crystal; space group; method; EFG tensor eigenvalue Vzz for Zn [×10²¹ V/m²]; zinc electric field gradient (EFG) asymmetry parameter; Zn NQCC (absolute value) [MHz]; highest Zn NQR frequency [MHz]; EFG tensor eigenvalue Vzz for In [×10²¹ V/m²]; indium electric field gradient (EFG) asymmetry parameter
ZnIn; P21/m; r2SCAN; 2.81; 0.46; 8.30; 2.40; -8.80; 0.59